Computed values

At the DFT-r2SCAN level, Zr6Sb2As (No. 38) shows a width of hyperbolic range of 0.00 eV and a mean interband ε2 from 800 to 2500 nm of 35.
According to r2SCAN+rVV10, In3AsSe2S (Pmn21) has a gap slope with pressure of 14.4 meV/GPa, a calculated gap slope with log volume of -0.44 eV, a calculated least direct gap slope with log volume of -0.43 eV and a hydrostatic bulk modulus of 30.5 GPa.
At the DFT-r2SCAN level, V2GaC (No. 194) shows a thermal pressure at 300 K (a) of 4.0 MPa/K, a thermal pressure at 300 K (b) of 4.0 MPa/K and a thermal pressure at 300 K (c) of 4.3 MPa/K.
At the MS-B86bl level, IrIn4 (No. 229) (using the FeIn4 cell parameters) shows a density of states within about 0.2 eV of the Fermi level of 0.741 states/eV per atom.
At the DFT-r2SCAN level, CaNi2Ga2B (No. 123) shows a volume of 14.4 Å³ per atom.
At the r2SCAN+rVV10 level, C5H4N4S (No. 72) shows a mean electron effective mass of 3.00 electron masses.
According to r2SCAN with HSE06 band edges, a K monovacancy in KNbS2 (No. 194) (in the growth regime where the defect forms most readily) (remark: Its formation energy is below zero at every Fermi level, so either the crystal takes up this defect in bulk, or a competing phase that would limit it isn't listed) has a formation energy with Fermi level in mid gap of -0.99 eV.
According to r2SCAN+rVV10, C24H19NO5S (No. 1) has a gap slope with pressure of -96.9 meV/GPa, a calculated gap slope with log volume of 1.23 eV, a calculated least direct gap slope with log volume of 0.30 eV and a hydrostatic bulk modulus of 12.7 GPa.